First-principles data

BaSr2Lu2O6 (space group I4/mmm, no. 139) by CAM-B3LYP+SOC -> theoretical bandgap energy 6.97 eV
lanthanum aluminum germanide (space group I41md, no. 109), partner: MgO(001), face: (0 0 1) by r2SCAN -> work of adhesion to the (001) face of MgO calculated with the r²SCAN meta-GGA 0.88 J m-2
La2Cu3Al5 (space group Ibam, no. 72) by r2SCAN -> interband contribution to ε2 at 3 eV 13, interband contribution to ε2 at 5 eV 9.2
Hf8FeCoZn2 (space group I4/mmm) by LDA -> total magnetic moment per atom 0.06 Bohr magnetons per atom
barium peroxide (space group Cmcm, no. 63), uniaxial strain ∥ [010]: -1.2% by GAM (remark: doubtful: it relaxed to a cell whose proportions differ from the given one's by over 8%) -> lowest optical phonon frequency at Γ (imaginary shown as negative) 90.75 cm⁻¹, mean high-frequency relative permittivity 3.017, directionally averaged long-wavelength refractive index 1.737 [experiment: unstrained BaO2 (I4/mmm): refractive index = 1.85 (at 589 nm, greatest principal value)]
Zr6ON (space group R-3, no. 148) by r2SCAN -> superconducting gap parameter Δ 0.017 meV, London magnetic penetration depth 90 nm, coherence length ξ 2700 nm, γ (with electron-phonon mass enhancement) 14 mJ/(K² mol of formula units), DOS at EF summed over both spin channels 0.54 per eV per atom, unscreened plasma energy ħω_pl 2.5 eV
Si0.29Sn0.29In0.26Zn0.16O1.71 glass by r2SCAN+rVV10 (remark: a learned potential made the glass) -> constant-volume specific heat (harmonic approximation, 100 K) 0.186 J g⁻¹ K⁻¹, constant-volume specific heat (harmonic approximation, 150 K) 0.274 J g⁻¹ K⁻¹, constant-volume specific heat (harmonic approximation, 200 K) 0.343 J g⁻¹ K⁻¹, constant-volume specific heat (harmonic approximation, 250 K) 0.397 J g⁻¹ K⁻¹, constant-volume specific heat (harmonic approximation, 300 K) 0.438 J g⁻¹ K⁻¹, constant-volume specific heat (harmonic approximation, 400 K) 0.495 J g⁻¹ K⁻¹
magnesium hexafluorostannate (space group R-3, no. 148), at 300 kelvin by r2SCAN -> κL 6.2 W/mK, lattice thermal conductivity κ_pure of isotopically pure material 6.2 W/mK, lattice contribution to the thermal conductivity with 100 nm grains 4.9 W/mK, lattice heat diffusivity 2.4 mm²/s, constant-volume heat capacity 2.53 MJ/(m³ K), anharmonic phonon line width in % of frequency (heat-capacity-weighted average) 2.3
MnFe3Co4 (space group P4/mmm) by r2SCAN -> CIELAB lightness L* 78, colour parameter a* 2, b* -1, chroma (C*ab) 3
Hf2ZrSSe5 (space group Cm, no. 8), (001) plane strained biaxially by +1% by rVV10 -> lowest optical phonon frequency at Γ (imaginary shown as negative) 50.66 cm⁻¹
C8H12CuN2O8S2 (space group P21/c, no. 14) by r2SCAN+rVV10 -> me* (2° from [100]) 17 mₑ, effective mass of electrons along the crystallographic b axis 19 mₑ
ScRu2 (space group P63/mmc, no. 194) by r2SCAN -> vibrational Helmholtz energy A_vib at 50 K 30 meV atom⁻¹, vibrational Helmholtz energy A_vib at 100 K 27 meV atom⁻¹, vibrational Helmholtz energy A_vib at 200 K 8 meV atom⁻¹, vibrational Helmholtz energy A_vib at 298 K -21 meV atom⁻¹, vibrational Helmholtz energy A_vib at 600 K -155 meV atom⁻¹, vibrational Helmholtz energy A_vib at 1000 K -391 meV atom⁻¹
PbBAsO5 (space group P31, no. 144) by r2SCAN -> elastic constant C15 1.4 GPa
α-Al2O3 (space group R-3c), Ti on Al's site next to interstitial H by HSE06 -> net magnetic moment of the defect with charge +2 0 μ_B, net magnetic moment of the defect with charge +1 1 μ_B, net magnetic moment of the defect with charge 0 0 μ_B, net magnetic moment of the defect with charge -1 1 μ_B, net magnetic moment of the defect with charge -2 2 μ_B
SrCuScSeS2 (space group Cmcm, no. 63) by r2SCAN + SOC (remark: The undoped crystal's own electrons and holes change the coefficient by 10 μV/K or more up to 10¹⁸ per cm³ at 900 K, and the second set's often at heavier doping and lower temperature too. Those values hang on the gap, and on giving electrons and holes the same relaxation time. r2SCAN usually makes a gap too narrow. HSE06 gives these bands a gap of 1.68 eV) -> S (undoped, 600 K) 10 μV K⁻¹
Fe2GaAl (space group I4/mmm, no. 139) by r2SCAN -> closest Fe–Al contact distance 2.57 Å, closest Fe–Ga contact distance 2.57 Å
NH4MgPO4·6H2O (space group Pmn21, no. 31), Li substitutional on Mg (Li_Mg), equilibrated with the crystal's decomposition phases by r2SCAN+rVV10 with HSE06 band edges (remark: further charges may be stable) -> formation energy with the Fermi level at midgap 0.87 eV
Rb2GeOSeS (space group C2/m, no. 12) by r2SCAN+rVV10 -> V/N 28.8 A^3/atom
Y2ZnSe4 (space group Fd-3m) by r2SCAN+rVV10 -> closest Zn–Se contact distance 2.49 Å, closest Y–Se contact distance 2.84 Å
Pt4NiCu5 (space group P4/mmm, no. 123) by PET-OMat-S (machine-learned potential) -> lowest optical phonon frequency at Γ (imaginary shown as negative) 43.55 cm⁻¹
NaMgNpCl6 (space group P-31c) by r2SCAN+rVV10 -> theoretical smallest direct gap 2.01 eV, bandgap calculated with spin–orbit coupling (SOC) 1.84 eV
Bi2OSe2 (space group Cmc21, no. 36) by r2SCAN shifted to the HSE06 gap + SOC -> theoretical offset of the absorption onset above the band gap 0.39 eV, direct absorption edge (α = 10 μm⁻¹) 1.71 eV, coefficient of direct absorption for 589 nm light 32 per μm, ideal PCE at 0.5 μm absorber thickness (direct transitions only) 19.8 %
Cu2TiSe3 (space group C2/m, no. 12), Br substitutional on Se (Br_Se), Wyckoff 4i, x = 0.09, y = 0, z = 0.84, growth conditions giving the defect its lowest formation energy by r2SCAN with HSE06 band edges (remark: further charges may be stable) -> formation energy with the Fermi level at midgap 0.61 eV
SrTi4O8 (space group P-1, no. 2) by r2SCAN+U -> Sr RMS displacement per axis at 298 K 0.105 Å, Ti RMS displacement per axis at 298 K 0.076 Å, O RMS displacement per axis at 298 K 0.082 Å